crystal; symmetry; theory; remark; result
monoclinic BaAsS2; C2; r2SCAN+rVV10; -; volume of the conventional unit cell (16 atoms) 442.7 Å³
monoclinic GdY3S6; P21/m; r2SCAN; -; unit cell volume (20 atoms) 468.0 Å³
Mg3ZnO4; Pm-3m; SevenNet-l3i5 (machine-learned potential); -; "unit-cell volume 78.32 Å³; number of formula units Z 1; volume per atom 9.791 Å³"
Cs2NaGaF6; Fm-3m; PBEsol; -; "volume of the conventional unit cell 649.2 Å³; number of formula units Z 4"
hexagonal WS2; P-62c; r2SCAN+rVV10; -; "volume of the conventional unit cell 793.0 Å³; number of atoms in the cell 42"
tetragonal Mg5Pb3S4Se2Te2; I4mm; PBEsol; -; "volume of the conventional unit cell 762.1 Å³; number of formula units Z 2"
trigonal VWTaC3; P3m1; PBEsol; -; unit-cell volume (Z = 1) 60.17 Å³
monoclinic Ir2O2BrCl3; C2; r2SCAN+rVV10; -; unit cell volume (16 atoms) 301.6 Å³
tetragonal RaPd2As2; I4/mmm; r2SCAN; -; "unit-cell volume 236.4 Å³; number of atoms in the cell 10; volume per atom 23.64 Å³"
t-ZrO2; -; SevenNet-l3i5 (machine-learned potential); -; "unit cell volume 70.47 Å³; number of atoms in the cell 6; volume per atom 11.75 Å³"
alpha-MnTe; P63/mmc; PBE; not the ground state; "unit-cell volume 91.75 Å³; number of atoms in the cell 4; volume per atom 22.94 Å³"
triclinic Fe2MoI6; P-1; r2SCAN+U+rVV10; -; "unit cell volume 305.0 Å³; number of atoms in the cell 9"
L12 PdCu3; Pm-3m; AM05; -; unit-cell volume (4 atoms) 48.76 Å³
tetragonal NbCr2Ni9; P4/mmm; r2SCAN; -; conventional cell volume (12 atoms) 136.8 Å³
cubic FeGaGe; F-43m; SevenNet-l3i5 (machine-learned potential); -; "cell volume V 183.8 Å³; number of formula units Z 4"
tetragonal Zn2SbI; I-42d; r2SCAN+rVV10; -; "volume of the conventional unit cell 485.3 Å³; number of atoms in the cell 16"